Task: estimate the r²SCAN result for SrMn₃O₆ (space group P3̄1m).
Answer: unit-cell volume 127.3 Å³ and number of atoms in the cell 10

Q: What does PBEsol give for Al4BP5 (space group R3m)?
A: The cell volume (hexagonal axes) is 561.2 Å³, the number of atoms in the cell is 30 and the volume per atom is 18.71 Å³.

Task: estimate the LDA result for Mo₄InGeC₂ (space group P6̄m2).
Answer: unit cell volume (Z = 1) 107.9 Å³

Task: estimate the OFR2 result for Hf₂Si (dihafnium silicide) (space group I4/mcm).
Answer: cell volume (12 atoms) 218.4 Å³

Q: What does r2SCAN+D3(BJ) give for In₅GaSe₄S₂ (space group Cm)?
A: The conventional cell volume (24 atoms) is 664.6 Å³ and the volume per atom is 27.69 Å³.

Q: What does MACE-MPA-0 (machine-learned potential) give for CaMgTi₄O₈ (space group Amm2)?
A: The unit cell volume is 295.9 Å³ and the number of formula units Z is 2.

Task: estimate the PET-MAD-S 1.6 (machine-learned potential) result for KNO₃ (nitrate of potash) (space group R32).
Answer: volume of the conventional unit cell (hexagonal axes, Z = 3) 256.7 Å³

Task: estimate the PBEsol result for Mg3HfZr2N6 (space group C2/m).
Answer: unit cell volume (Z = 2) 270.0 Å³

Task: estimate the SevenNet-0 (machine-learned potential) result for AlNi (space group R3̄m).
Answer: unit-cell volume (hexagonal axes) 75.03 Å³ and number of formula units Z 3

Task: estimate the r2SCAN+rVV10 result for CaHg₂ZnTe₄ (space group I4̄2m).
Answer: unit cell volume 559.2 Å³ and number of atoms in the cell 16

Q: What does LDA give for InAlN₂ (space group P3m1)?
A: The volume of the unit cell is 50.28 Å³, the number of atoms in the cell is 4 and the volume per atom is 12.57 Å³.

Q: What does PBEsol give for V₇AlN₂ (space group Fm3̄m)?
A: The unit-cell volume (40 atoms) is 471.6 Å³.

Q: What does r²SCAN give for Au₃TlGe (space group P4mm)?
A: The unit cell volume is 112.6 Å³ and the number of atoms in the cell is 5.

Task: estimate the r²SCAN result for TaAgInSn (space group Pmmm).
Answer: volume of the unit cell (4 atoms) 78.72 Å³

Q: What does r²SCAN give for Mo₃Mn₃B₈ (space group Pmm2)?
A: The cell volume (14 atoms) is 124.2 Å³.

Q: What does r2SCAN+rVV10 give for Sb(SO4)F (space group P-1)?
A: The volume of the unit cell (14 atoms) is 196.8 Å³.